First-principles data

| Formula | Symmetry | Theory | Result |
|---|---|---|---|
| In2MgPd3 | P-3m1 | DFT-PBEsol | volume of the conventional unit cell (6 atoms) 99.75 Å³; volume per atom 16.62 Å³ |
| HfLi2P2 | P-3m1 | DFT-HSE06 | volume of the conventional unit cell (Z = 1) 83.43 Å³ |
| Y8AsP3Sb4 | I4/mmm | PBEsol+SOC | volume of the conventional unit cell 819.4 Å³; number of formula units Z 2; volume per atom 25.61 Å³ |
| AuPtCa2P2 | P-6m2 | HISS+SOC | volume of the conventional unit cell (Z = 1) 121.9 Å³ |
| Mg4Cd2Se3Te3 | P3m1 | DFT-HSE06 | volume of the conventional unit cell (12 atoms) 366.7 Å³; volume per atom 30.56 Å³ |
| La2SbO2 | I4/mmm | DFT-HSE06 | volume of the conventional unit cell (Z = 2) 229.7 Å³ |
| Rb2SiBr4 | P2_1/m | DFT-r2SCAN | volume of the conventional unit cell 508.6 Å³; number of atoms in the cell 14 |
| ZnCaO2 | I4_1/amd | SevenNet-0 (machine-learned potential) | volume of the conventional unit cell 194.4 Å³; number of formula units Z 4; volume per atom 12.15 Å³ |